{"formula": "trigonal MgCa2O3", "sg": "No. 164", "xc": "LDA", "bulk modulus [GPa]": 140}
{"formula": "γ0-MgLi2SiO4", "xc": "r2SCAN", "rms displacement at 298 K (Si, a) [Å]": 0.066, "rms displacement at 298 K (Si, b) [Å]": 0.065, "rms displacement at 298 K (Si, c) [Å]": 0.069, "rms displacement at 298 K (O, a) [Å]": 0.087, "rms displacement at 298 K (O, b) [Å]": 0.081, "rms displacement at 298 K (O, c) [Å]": 0.086}
{"formula": "Y2ScAg3", "sg": "P4/mmm", "xc": "BEEF-vdW", "theoretical band gap [eV]": 0.00}
{"formula": "monoclinic CuCoHf4As2", "sg": "No. 6", "xc": "r2SCAN", "plasma frequency [eV]": 1.80, "rms Fermi velocity [×10⁵ m/s]": 1.98, "resistivity times mean free path [×10⁻¹⁶ Ω m²]": 32.1, "lowest plasma frequency [eV]": 1.23, "highest plasma frequency [eV]": 2.11, "resistivity times mean free path along best axis [×10⁻¹⁶ Ω m²]": 23.6}